DFT results

## monoclinic ordered Ba0.5Sr0.5O2 (C2/m)
DFT-r2SCAN results
highest polar longitudinal frequency: 388 cm-1

## trigonal HgCdZnF6 (P-31c)
DFT-r2SCAN results
field gradient Vzz (Cd): 3.29 ×10²¹ V/m²
field gradient's asymmetry (Cd): 0.00
field gradient Vzz (Zn): 1.09 ×10²¹ V/m²
field gradient's asymmetry (Zn): 0.00
quadrupole coupling size (Zn): 3.22 MHz
highest NQR line (Zn): 0.965 MHz

## monoclinic NaSrGaP2 (C2/m)
r2SCAN + spin-orbit coupling results
valence spin splitting: 0.00 meV
valence spin splitting coefficient α: 0.00 eV Å
conduction spin splitting: 0.00 meV
conduction spin splitting coefficient α: 0.00 eV Å

## Cd3Zn2Sn (P4/mmm)
DFT-HSE06 results
lowest optical phonon at the zone centre (negative if imaginary): -35.80 cm⁻¹

## Cr2AlC(0001) [P63/mmc] on a GaSb(110) [F-43m] substrate
r2SCAN+rVV10 results
remark: this method failed a lab check: work of separation
work of separation: 2.80 J/m²

## Pd5In (P-62m)
DFT-r2SCAN results
mean interband ε2 from 800 to 2500 nm: 44

## trigonal CaCePt2As2 (P-3m1)
DFT-r2SCAN results
quadrupole coupling size (As): 88.5 MHz
highest NQR line (As): 44.2 MHz

## rhombohedral CaZrO3 (R-3), absolute temperature 600 K
DFT-r2SCAN results
cubic forces at classical thermal displacements percent of harmonic: 20
four phonon percent of heat carrying phonons scattering: 8
tunnelling percent of conductivity: 11

## tetragonal NaIrIn5 (P4/mmm)
DFT-r2SCAN results
states at the Fermi level: 0.35 per eV per atom

## tetragonal BiAuOTe (P4/nmm)
DFT-r2SCAN results
remark: has imaginary modes
most imaginary phonon frequency: -58 cm-1

## tetragonal RbCaBr2F (P4/mmm)
r2SCAN+rVV10 results
hole mass (in the ab plane): 2.3 m_e
hole mass (along c): 1.2 m_e

## SrLaNi2As2 (P-3m1)
DFT-r2SCAN results
electrons per atom (filled shells, La 5d): 2.1
electrons per atom (filled shells, La 4f): 0.2
band centre from the Fermi level (filled shells, La 4f): -1.60 eV
electrons per atom (filled shells, Ni 3d): 9.0
band centre from the Fermi level (filled shells, Ni 3d): -1.46 eV
electrons per atom (filled shells, As 4s): 1.6

## tetragonal SiS2, (001) biaxial strain, ε = -1.6%
DFT-r2SCAN results
energy relative to the unstrained cell: 1.019 meV/atom
mean in-plane stress, positive in tension: -0.409 GPa

## orthorhombic TlMoO2(PO4) (Fddd), (010) surface, terminated by 2 O over 4 O
DFT-r2SCAN results
surface energy: 0.4 J/m²

## orthorhombic ordered Ba1.5Ca0.5Si (Ibam), self-trapped hole polaron
DFT-r2SCAN results
remark: no self-trapped carrier was found
trapping energy: 0.00 eV

## rhombohedral ZnSn(SO4)2 (R-3)
DFT-r2SCAN results
electron density of states mass: 1.0 m_e
effective density of conduction states at 300 K: 2.7e+19 per cm³
distance to the next conduction band: 1.00 eV
hole mass: 2.4 m_e
hole density of states mass: 8.3 m_e
effective density of valence states at 300 K: 6e+20 per cm³

## Sr3Ge4 (Immm)
DFT-r2SCAN results
interband ε2 (0.5 eV): 21
interband ε2 (0.75 eV): 25
interband ε2 (1 eV): 17
interband ε2 (1.25 eV): 9.2
interband ε2 (1.5 eV): 6.2
interband ε2 (2 eV): 7.4

## orthorhombic Fe2IrCu (Cmmm)
DFT-r2SCAN results
nearest neighbours (Fe–Cu): 2.59 Å
nearest neighbours (Fe–Ir): 2.59 Å

## orthorhombic Ga5AlAs4Sb2 (Pmm2)
DFT-HSE06 results
longitudinal speed of sound in a polycrystal: 4.872 km/s
transverse speed of sound in a polycrystal: 2.865 km/s
elastic Debye temperature: 324.0 K

## tetragonal Sr2Cu3AgSn4 (P-4m2), 119Sn Mössbauer spectroscopy
DFT-r2SCAN results
mean isomer shift against CaSnO3 or SnO2: 1.97 mm/s

## tetragonal Mn2NiGa (I-4m2)
DFT-r2SCAN results
states at the Fermi level: 0.64 per eV per atom

## TiSi2(001) [Fddd] on a SnF4(001) [I4/mmm] substrate
r2SCAN+rVV10 results
shortest distance across: 1.73 Å
interface dipole: -3.34 eV

## Mg5Pd10Si16 (F-43m)
HSE06 + spin-orbit coupling results
undoped Seebeck coefficient with scattering by density of states (300 K): -18 μV/K
undoped Seebeck coefficient with scattering by density of states (600 K): -30 μV/K
undoped Seebeck coefficient with scattering by density of states (900 K): -6 μV/K

## orthorhombic SrSnSeS (Pmm2), n-type carriers
r2SCAN + spin-orbit coupling results
remark: The undoped crystal's own electrons and holes change the coefficient by 10 μV/K or more up to 10¹⁸ per cm³ at 600 K and up to 10¹⁹ at 900 K, and the second set's often at heavier doping and lower temperature too. Those values, of which some even have their sign reversed, hang on the gap, and on giving electrons and holes the same relaxation time. r2SCAN usually makes a gap too narrow. HSE06 gives these bands a gap of 0.47 eV
Seebeck coefficient at 600 K (doping 1e+18 per cm³): -218 μV/K
Seebeck coefficient at 600 K (doping 1e+19 per cm³): -226 μV/K
Seebeck coefficient at 600 K (doping 1e+20 per cm³): -97 μV/K

## Mg2STe (P3m1), at 1 GPa
PET-OMAD-S (machine-learned potential) results
mean lattice thermal conductivity at 300 K: 7.062 W/(m K)
lattice thermal conductivity across the c axis at 300 K: 7.625 W/(m K)
lattice thermal conductivity along the c axis at 300 K: 5.937 W/(m K)
mean lattice thermal conductivity at 300 K with a single isotope of each element: 7.260 W/(m K)

## orthorhombic CaTi2SnO6 (Amm2), absolute temperature 300 K
DFT-r2SCAN results
cubic forces at classical thermal displacements percent of harmonic: 15
four phonon percent of heat carrying phonons scattering: 5
tunnelling percent of conductivity: 9

## triclinic LiSrAl3N4 (P-1)
DFT-HSE06 results
energy of formation: -1.2 eV per atom

## monoclinic Ta2O5 (Cm), tungsten substituting for tantalum (W(Ta)), position 2a, x/a = 0.48, y/b = 0, z/c = 0.45
DFT-HSE06 results
transition level below conduction band (+1/0): 1.12 eV
transition level above valence band (0/-1): 4.49 eV

## trigonal Hg5BeSe2Te4 (P3m1)
MACE-MPA-0 (machine-learned potential) results
bulk modulus: 39 GPa

## RbLuS2(0001) [R-3m] on a CaF2(111) [Fm-3m] substrate
r2SCAN+rVV10 results
work of separation: 0.185 J/m²
shortest distance across: 3.15 Å
interface dipole: -0.264 eV

## tetragonal YTaF8 (P422)
r2SCAN+rVV10 results
energy of formation: -3.9 eV per atom

## tetragonal Zr2NiCu3Si4 (P-4m2)
DFT-r2SCAN results
quadrupole coupling size (Ni): 1.20 MHz
highest NQR line (Ni): 0.602 MHz